Computed values

At the DFT-r2SCAN level, ScFeGe(10-10) (space group P-62m, hexagonal) (Sc termination above Ge) shows a magnetization integrated within the sphere around each topmost Fe atom of 2.86 μ_B.

According to r2SCAN+U, the (01-12) surface of CuCoO3 (space group R-3) (ending in 2 O over CuCo) has a magnetization integrated within the sphere around each topmost Cu atom of 0.00 μ_B.

According to DFT-r2SCAN, Co4Si(110) (space group I4/m, tetragonal) (half a plane of Si termination above Co) has a magnetization integrated within the sphere around each topmost Co atom of 1.94 μ_B.

At the DFT-r2SCAN level, Y2ScCrS6(111) (space group P21/c, monoclinic) (S termination above 3 S) shows a magnetization integrated within the sphere around each topmost Cr atom of 2.64 μ_B.

At the DFT-r2SCAN level, MAB phase Mn2AlB2(110) (Mn termination above B) shows a magnetization integrated within the sphere around each topmost Mn atom of 3.23 μ_B.

According to DFT-r2SCAN, FeSiB(11-1) (space group C2/m, monoclinic) (Si termination above B) has a magnetization integrated within the sphere around each topmost Fe atom of 1.16 μ_B.

At the r2SCAN+rVV10 level, C3H6MnN4O4(010) (space group Pca21, orthorhombic) (N termination above N and N) shows a magnetization integrated within the sphere around each topmost Mn atom of 4.12 μ_B.

According to DFT-r2SCAN, CaMoO3(001) (space group Pnma, orthorhombic) (2 O termination above O) has a magnetization integrated within the sphere around each topmost Mo atom of 0.75 μ_B.

According to DFT-r2SCAN, full-Heusler Co2MnSn(110) (Co2MnSn termination above Co2MnSn) has a magnetization integrated within the sphere around each topmost Co atom of 1.61 μ_B and a magnetization integrated within the sphere around each topmost Mn atom of 3.62 μ_B.

According to DFT-r2SCAN, weberite-type Gd3NbO7(011) (space group C2221, orthorhombic) (O termination above O and O) has a magnetization integrated within the sphere around each topmost Gd atom of 6.84 μ_B.

At the DFT-r2SCAN level, the (510) surface of Co3Ni7 (space group C2/m) (ending in Co3Ni7 over Co3Ni7) shows a magnetization integrated within the sphere around each topmost Co atom of 2.06 μ_B and a magnetization integrated within the sphere around each topmost Ni atom of 0.83 μ_B.

According to DFT-r2SCAN, the (310) surface of NiCoCr4S8 (space group F-43m) (ending in half a plane of Cr2S4 over 2 S) has a magnetization integrated within the sphere around each topmost Cr atom of 2.05 μ_B, a magnetization integrated within the sphere around each topmost Ni atom of 1.03 μ_B and a magnetization integrated within the sphere around each topmost Co atom of 1.98 μ_B.